{"compound": "NiSiO3 (nickel metasilicate)", "space_group": "R-3", "method": "HSE06", "volume of the conventional unit cell (hexagonal axes, Z = 6) [Å³]": 260.8, "volume per atom [Å³]": 8.694}
{"compound": "intermetallic YGa", "space_group": "Cmcm", "method": "GGA-PBEsol", "volume of the conventional unit cell (Z = 4) [Å³]": 185.2, "volume per atom [Å³]": 23.16}
{"compound": "intermetallic MgNiZn3", "space_group": "P1", "method": "r²SCAN", "volume of the conventional unit cell [Å³]": 142.2, "number of formula units Z": 2}
{"compound": "intermetallic ZrTi2Ru3", "space_group": "P4/mmm", "method": "r2SCAN+SOC", "volume of the conventional unit cell (Z = 1) [Å³]": 92.32}
{"compound": "intermetallic Ta2Pd4Cu3", "space_group": "C2/m", "method": "PET-OMat-S (machine-learned potential)", "volume of the conventional unit cell [Å³]": 262.3, "number of formula units Z": 2}
{"compound": "Zr3MoRu2", "space_group": "P4/mmm", "method": "GGA-PBEsol", "volume of the conventional unit cell [Å³]": 103.5, "number of atoms in the cell": 6, "volume per atom [Å³]": 17.26}
{"compound": "rock-salt ytterbium(II) selenide", "method": "HSE06", "volume of the conventional unit cell [Å³]": 212.0, "number of atoms in the cell": 8}
{"compound": "AsBi7O12", "space_group": "Pm", "method": "r²SCAN", "volume of the conventional unit cell (Z = 1) [Å³]": 337.2}
{"compound": "Ba4HfMn3O32P8", "space_group": "C2/m", "method": "r2SCAN+U", "volume of the conventional unit cell (Z = 2) [Å³]": 1298}
{"compound": "intermetallic Ag11CuSn4", "space_group": "Pm", "method": "GGA-PBE", "volume of the conventional unit cell (Z = 1) [Å³]": 304.6}
{"compound": "intermetallic MgTiNi2", "space_group": "Fm-3m", "method": "HSE06", "volume of the conventional unit cell (Z = 4) [Å³]": 212.7, "volume per atom [Å³]": 13.29}
{"compound": "Ag2In2GeS6", "space_group": "Cc", "method": "PET-OMat-S (machine-learned potential)", "volume of the conventional unit cell (44 atoms) [Å³]": 1073}
{"compound": "CdZnSe2 (cadmium zinc selenide)", "space_group": "R3m", "method": "r²SCAN", "volume of the conventional unit cell (hexagonal axes) [Å³]": 617.4, "number of formula units Z": 6}
{"compound": "NbNi5Pt2", "space_group": "Pbam", "method": "r²SCAN", "volume of the conventional unit cell (Z = 2) [Å³]": 201.6, "volume per atom [Å³]": 12.60}
{"compound": "Ca3O6Se", "space_group": "R-3", "method": "WC", "volume of the conventional unit cell (hexagonal axes) [Å³]": 371.7, "number of formula units Z": 3}
{"compound": "Zn2AgBiO4 (zinc silver bismuth oxide)", "space_group": "Pmc21", "method": "GGA-PBEsol", "volume of the conventional unit cell [Å³]": 215.9, "number of atoms in the cell": 16}
{"compound": "intermetallic AuCo2Sn2", "space_group": "Pmma", "method": "LDA", "remark": "doubtful", "volume of the conventional unit cell [Å³]": 157.6, "number of formula units Z": 2}
{"compound": "RbNaTiBr6 (rubidium sodium titanium bromide)", "space_group": "P312", "method": "r2SCAN+rVV10", "volume of the conventional unit cell (9 atoms) [Å³]": 311.6}
{"compound": "NaTmTl2", "space_group": "Fm-3m", "method": "r²SCAN", "volume of the conventional unit cell [Å³]": 409.0, "number of formula units Z": 4}
{"compound": "monoclinic ErLiO2", "method": "r²SCAN", "volume of the conventional unit cell [Å³]": 199.4, "number of atoms in the cell": 16}
{"compound": "AuAgGa2", "space_group": "Cmcm", "method": "r²SCAN", "volume of the conventional unit cell (Z = 4) [Å³]": 279.2}
{"compound": "Rb2AgVS4 (rubidium silver vanadium sulfide)", "space_group": "Fddd", "method": "HSE06+D3", "volume of the conventional unit cell (Z = 8) [Å³]": 1679}
{"compound": "ZnS", "space_group": "P3m1", "method": "r²SCAN", "volume of the conventional unit cell (Z = 24) [Å³]": 939.3}
{"compound": "Nb3VSe8", "space_group": "P-6m2", "method": "HSE06+D3(BJ)", "volume of the conventional unit cell (Z = 1) [Å³]": 240.7}